Within DFT (LDA), Fe2Co3PdPt intermetallic in Cm, No. 8 (remark: doubtful: it includes the strain energy of another functional's geometry) is found to have an energy of mixing from Fe2Co3Pt2 and Fe2Co3Pd2 in the C2/m structure of -1.953 meV/atom.